{"formula": "Cs2WI2Cl4", "sg": "I4/mmm", "xc": "r2SCAN+U+rVV10", "mean Bader charge on cesium atoms [e]": 0.86, "mean Bader charge on tungsten atoms [e]": 1.92, "mean Bader charge on iodine atoms [e]": -0.51, "mean Bader charge on chlorine atoms [e]": -0.66}
{"formula": "ScAsSe", "sg": "I4/mmm", "xc": "r2SCAN", "mean Bader charge on scandium atoms [e]": 1.73, "mean Bader charge on arsenic atoms [e]": -0.53, "mean Bader charge on selenium atoms [e]": -1.20}
{"formula": "As2CrFe", "sg": "Pnnm", "xc": "r2SCAN", "mean Bader charge on chromium atoms [e]": 0.97, "mean Bader charge on iron atoms [e]": 0.61, "mean Bader charge on arsenic atoms [e]": -0.79}
{"formula": "Ga3V8", "sg": "C2/m", "xc": "r2SCAN", "mean Bader charge on vanadium atoms [e]": 0.33, "mean Bader charge on gallium atoms [e]": -0.89}